According to r2SCAN meta-GGA, monoclinic La₂BiSn₃O₆Br₃ (Cm, monoclinic) has a conventional cell volume (30 atoms) of 597.7 Å³.
At the rev-vdW-DF2 level, NbVMo2 (Fm-3m) shows a conventional cell volume of 247.9 Å³ and a number of formula units Z of 4.
According to DFT-LDA, cubic ordered GaAs₀.₇₅P₀.₂₅ (P4̄3m, cubic) has a conventional cell volume (8 atoms) of 173.9 Å³ and a volume per atom of 21.74 Å³.
According to PET-MAD-S 1.6 (machine-learned potential), monoclinic SnPb₅S₂Se₄ (C2/m, monoclinic) has a conventional cell volume of 678.4 Å³ and a number of atoms in the cell of 24.
At the HSE06 hybrid DFT level, monoclinic lanthanum niobate (remark: doubtful: the cell's symmetry or starting geometry may have kept it from a lower structure) shows a conventional cell volume of 338.5 Å³ and a number of atoms in the cell of 24.
According to r2SCAN+U+rVV10, triclinic Pb₂Cu₉O₈ (P1̄, triclinic) has a conventional cell volume of 271.9 Å³ and a number of atoms in the cell of 19.
According to HISS, TiNb2 (P63/mmc) has a conventional cell volume of 107.2 Å³ and a number of atoms in the cell of 6.
According to DFT (PBEsol), wurtzite indium antimonide has a conventional cell volume (Z = 2) of 138.5 Å³.
According to MACE-MPA-0 (machine-learned potential), monoclinic Ta₂AlGaB₂ (Pm, monoclinic) has a conventional cell volume of 75.53 Å³ and a number of atoms in the cell of 6.
At the rev-vdW-DF2 level, Na2CdBr2F2 (I4/mmm) shows a conventional cell volume of 303.4 Å³, a number of atoms in the cell of 14 and a volume per atom of 21.67 Å³.
At the DFT (PBEsol) level, orthorhombic Ir₂Ni (Pnma, orthorhombic) shows a conventional cell volume (Z = 4) of 155.7 Å³.
At the DFT (PBEsol) level, Ti4Pd4AgAu3 (Imm2) shows a conventional cell volume (24 atoms) of 375.0 Å³.
According to PET-MAD-S 1.6 (machine-learned potential), PtTe2 (P-3m1) (remark: doubtful: it relaxed to a cell whose proportions differ from the given one's by over 8%) has a conventional cell volume (Z = 1) of 79.61 Å³.
According to r2SCAN meta-GGA, orthorhombic ScTi₂Ir₂ (Cmcm, orthorhombic) has a conventional cell volume (Z = 4) of 320.2 Å³ and a volume per atom of 16.01 Å³.
At the BEEF-vdW level, tetragonal CaMgAu₂Al (I4̄m2, tetragonal) shows a conventional cell volume of 222.2 Å³ and a number of formula units Z of 2.
At the r2SCAN+U level, rhombohedral Tl₂Cd₃PuF₁₂ (R3̄m, rhombohedral) shows a conventional cell volume (hexagonal axes) of 1122 Å³, a number of atoms in the cell of 54 and a volume per atom of 20.78 Å³.
According to DFT (PBEsol), monoclinic In₂Ga₄PSb₅ (Cm, monoclinic) has a conventional cell volume (24 atoms) of 695.2 Å³.
According to PET-MAD-S 1.6 (machine-learned potential), rhombohedral MgCdSeTe (R3m, rhombohedral) has a conventional cell volume (hexagonal axes) of 369.3 Å³ and a number of atoms in the cell of 12.
At the DFT (PBEsol) level, Nb6MoCr (I4/mmm) shows a conventional cell volume (16 atoms) of 262.5 Å³ and a volume per atom of 16.40 Å³.
At the DFT (PBEsol) level, monoclinic La₂C₂N₄ClF (Pm, monoclinic) shows a conventional cell volume (10 atoms) of 148.8 Å³ and a volume per atom of 14.88 Å³.
According to DFT (PBEsol), trigonal In₄NAs₃ (P3m1, trigonal) has a conventional cell volume (8 atoms) of 198.1 Å³.
At the DFT-LDA level, tetragonal ordered Cs₀.₅Rb₀.₅I (P4/mmm, tetragonal) shows a conventional cell volume (4 atoms) of 163.1 Å³ and a volume per atom of 40.78 Å³.
At the r2SCAN meta-GGA level, tetragonal AgIn₃As₂Se₂ (P4̄m2, tetragonal) shows a conventional cell volume of 225.9 Å³, a number of atoms in the cell of 8 and a volume per atom of 28.24 Å³.
At the HSE06+D3 level, monoclinic ordered Hf₀.₂₅Zr₀.₇₅Se₃ (Cm, monoclinic) shows a conventional cell volume (32 atoms) of 770.9 Å³ and a volume per atom of 24.09 Å³.
At the r2SCAN meta-GGA level, RuO2 (C2/m) shows a conventional cell volume (Z = 6) of 200.5 Å³ and a volume per atom of 11.14 Å³.
According to r2SCAN meta-GGA, Chevrel-phase DyMo₆Se₈ has a conventional cell volume (hexagonal axes, Z = 3) of 924.3 Å³ and a volume per atom of 20.54 Å³.
According to DFT (PBE), epsilon-iron monosilicide (P2₁3, cubic) has a conventional cell volume of 88.00 Å³ and a number of atoms in the cell of 8.
At the DFT (PBEsol) level, rhombohedral rubidium germanium chloride (R3̄, rhombohedral) (remark: doubtful: two programs disagree under PBEsol) shows a conventional cell volume (hexagonal axes, 30 atoms) of 1023 Å³.
At the HSE06 hybrid DFT level, monoclinic Pb₄SnSe₂Te₃ (Cm, monoclinic) shows a conventional cell volume (Z = 2) of 644.6 Å³.
According to optB86b-vdW, trigonal HfZn₂ (P3̄m1, trigonal) has a conventional cell volume (Z = 2) of 98.78 Å³.
At the r2SCAN meta-GGA level, rhombohedral MgGa₂As₂ (R3̄m, rhombohedral) shows a conventional cell volume (hexagonal axes, 15 atoms) of 318.0 Å³.
According to r2SCAN meta-GGA, monoclinic Zr₂Ni₃Al₉ (C2/c, monoclinic) has a conventional cell volume (Z = 4) of 833.3 Å³ and a volume per atom of 14.88 Å³.